DFT results

Ta₃Mn₈Mg (P3m1, No. 156) (on the lattice of Ta3Mn8Zn) was studied in PBEsol+DMFT, where its calculated bandgap energy equals 0.00 eV.